According to r2SCAN+rVV10, Pd5BiSe2 in I4/mmm, #139 has an energy above hull of 49 meV/atom, a cohesive energy of 4.04 eV/atom, a states at Fermi level of 0.48 per eV per atom, an unenhanced Sommerfeld coefficient of 8.96 mJ/(mol K²), a density of 9.88 g/cm³ and a formation energy with spin-orbit coupling of -0.240 eV/atom.
At the PBEsol+DMFT level, Nb3Te2 in Fmmm shows an electronic heat capacity coefficient γ of 6.015 mJ/(mol K²).
At the r²SCAN level, ZrPdP in P-62m shows an energy above hull of 50 meV/atom, a cohesive energy of 5.53 eV/atom, a states at Fermi level of 0.68 per eV per atom, an unenhanced Sommerfeld coefficient of 4.77 mJ/(mol K²) and a density of 7.89 g/cm³.
At the PBEsol+DMFT level, Ti2O in P4_2/mnm, #136 (on the lattice of Zr2O) shows an electronic heat capacity coefficient γ of 9.411 mJ/(mol K²).
At the PBEsol+DMFT level, Hf2Ru in P4/mmm, #123 shows an electronic heat capacity coefficient γ of 5.298 mJ/(mol K²).
According to PET-OMat, harmonic, on a structure that the potential relaxed and DFT didn't, Mg3Mn2N4 in C2/m, #12 has a ratio of the lowest phonon gap's upper edge to its lower (1 if there is no gap) by a learned potential of 1, a zero-point energy by a learned potential of 66.5 meV per atom and a vibrational entropy at 298 K by a learned potential of 150.3 J/(mol K).
According to r²SCAN, Cs2PtH6 in Fm-3m, #225 has an isochoric heat capacity (50 K) of 60.3 J/(mol K), an isochoric heat capacity (100 K) of 74.7 J/(mol K), an isochoric heat capacity (200 K) of 96.3 J/(mol K), an isochoric heat capacity (298 K) of 117.0 J/(mol K), an isochoric heat capacity (600 K) of 163.8 J/(mol K) and an isochoric heat capacity (1000 K) of 193.5 J/(mol K).
At the PBEsol+DMFT level, NbWCo4 in F-43m, #216 shows an electronic heat capacity coefficient γ of 37.422 mJ/(mol K²).